Computed values

L10 PdPt was studied in PBEsol, where its cell volume V (Z = 1) equals 29.47 Å³.
Within PBE, Sc$_2$Mn$_2$N$_3$Cl$_3$ in P$\bar{6}$m2, No. 187 is found to have a cell volume V (10 atoms) of 161.8 Å³ and a volume per atom of 16.18 Å³.
Within MACE-MPA-0 (machine-learned potential), CoNiAl3 in Imm2 is found to have a cell volume V of 131.8 Å³, a number of atoms in the cell of 10 and a volume per atom of 13.18 Å³.
Within PBEsol, ThFe$_2$ in Fd$\bar{3}$m, No. 227 is found to have a cell volume V (Z = 8) of 379.9 Å³ and a volume per atom of 15.83 Å³.
Within LAK, B1 RbI is found to have a cell volume V of 399.5 Å³ and a number of formula units Z of 4.
Within LDA, PbTiO$_3$ in I4/mcm, No. 140 is found to have a cell volume V (20 atoms) of 235.2 Å³ and a volume per atom of 11.76 Å³.
CsSrTiBr6 in P1 was studied in r2SCAN+U+rVV10, where its cell volume V (Z = 1) equals 295.6 Å³ and its volume per atom equals 32.84 Å³.
Within PET-OMat-S (machine-learned potential), Mg$_2$ZrTiS$_6$ in R3, No. 146 is found to have a cell volume V (hexagonal axes, 30 atoms) of 611.0 Å³ and a volume per atom of 20.37 Å³.
InAl4PSb4 in I-4 was studied in optB86b-vdW, where its cell volume V equals 571.0 Å³, its number of formula units Z equals 2 and its volume per atom equals 28.55 Å³.
Within PBE, Rb$_2$SnO$_2$ in P2$_1$2$_1$2$_1$, No. 19 is found to have a cell volume V (Z = 4) of 517.5 Å³.
Within MACE-MPA-0 (machine-learned potential), monoclinic Na$_2$CO$_3$ is found to have a cell volume V (Z = 4) of 294.0 Å³ and a volume per atom of 12.25 Å³.
GaBiO$_4$ in Cmmm, No. 65 was studied in PBEsol, where its cell volume V (12 atoms) equals 142.5 Å³.
Within r2SCAN+D3(BJ), Sc$_3$SiS$_2$ in Immm, No. 71 is found to have a cell volume V of 220.3 Å³ and a number of formula units Z of 2.
V3PtZn8 in P4/mmm was studied in MACE-MPA-0 (machine-learned potential) (remark: not the ground state), where its cell volume V equals 171.5 Å³, its number of formula units Z equals 1 and its volume per atom equals 14.29 Å³.
LuPd$_4$P$_2$ in P4$_2$/mnm, No. 136 was studied in SevenNet-l3i5 (machine-learned potential), where its cell volume V equals 227.1 Å³ and its number of formula units Z equals 2.
VSiAs in P4/nmm, No. 129 was studied in r2SCAN, where its cell volume V equals 85.44 Å³, its number of formula units Z equals 2 and its volume per atom equals 14.24 Å³.
LiPrO$_2$ in P2$_1$/c, No. 14 was studied in HSE06, where its cell volume V (16 atoms) equals 202.2 Å³ and its volume per atom equals 12.64 Å³.
Within LDA, RuPt$_3$ in I4/mmm, No. 139 is found to have a cell volume V (8 atoms) of 115.0 Å³.
Within PET-OMat-S (machine-learned potential), Nb4Pt in Fmmm is found to have a cell volume V of 353.9 Å³ and a number of atoms in the cell of 20.
Within r2SCAN, Zr$_3$MoSe$_6$ in R$\bar{3}$, No. 148 is found to have a cell volume V (hexagonal axes, Z = 3) of 679.5 Å³.
Sc$_4$RhIn in F$\bar{4}$3m, No. 216 was studied in PBEsol, where its cell volume V (96 atoms) equals 2021 Å³.
Be$_2$Cd$_2$SeTe$_3$ in R3m, No. 160 was studied in SCAN, where its cell volume V (hexagonal axes) equals 644.1 Å³ and its number of formula units Z equals 3.
Within r2SCAN, ScPt2Cu in Pmmm is found to have a cell volume V of 61.16 Å³ and a number of formula units Z of 1.
Ti$_2$FeOs in Fm$\bar{3}$m, No. 225 was studied in r2SCAN, where its cell volume V equals 220.5 Å³ and its number of formula units Z equals 4.
monoclinic ZnCd₃SSeTe₂ in Cm, monoclinic was studied in Stillinger-Weber (force field), where its cell volume V equals 456.7 Å³, its number of formula units Z equals 2 and its volume per atom equals 28.54 Å³.
Y2WO6 in P212121 was studied in r2SCAN, where its cell volume V equals 933.8 Å³ and its number of formula units Z equals 8.
Ba$_7$In$_3$O$_2$ in Cmmm, No. 65 was studied in SevenNet-l3i5 (machine-learned potential), where its cell volume V (24 atoms) equals 829.5 Å³ and its volume per atom equals 34.56 Å³.
Within PBEsol, HfIr$_2$NiGe$_2$ in P$\bar{4}$m2, No. 115 is found to have a cell volume V (Z = 1) of 92.68 Å³ and a volume per atom of 15.45 Å³.
Sc$_3$RuRh$_2$Ga$_3$ in P$\bar{6}$2m, No. 189 was studied in PET-OMat-S (machine-learned potential), where its cell volume V equals 151.1 Å³, its number of atoms in the cell equals 9 and its volume per atom equals 16.79 Å³.
Within PBEsol, Mo$_7$Rh in P4/mmm, No. 123 is found to have a cell volume V of 121.3 Å³, a number of formula units Z of 1 and a volume per atom of 15.16 Å³.
SrGaAl in Pnma, No. 62 was studied in r2SCAN, where its cell volume V equals 287.6 Å³ and its number of formula units Z equals 4.
TiMoCN in P31m was studied in PBEsol, where its cell volume V (Z = 3) equals 127.3 Å³.